Q: What does r²SCANh give for SnGe4S3Te2 (I4mm)?
A: The computed smallest direct gap is 0.647 eV.

Task: estimate the DFT-HSE06 result for Ba1 Hf1 Li2 O4 (I-42m, tetragonal).
Answer: computed smallest direct gap 5.728 eV

Q: What does DFT-r2SCAN give for Ag1 Br6 Fr2 Lu1 (Fm-3m, cubic) (uniaxially strained by -0.75% along [110])?
A: The computed smallest direct gap is 4.039 eV.

Task: estimate the HSE06+D3(BJ) result for selenious anhydride (C2/c, monoclinic) (remark: doubtful: it relaxed to a cell whose proportions differ from the given one's by over 8%).
Answer: computed smallest direct gap 4.816 eV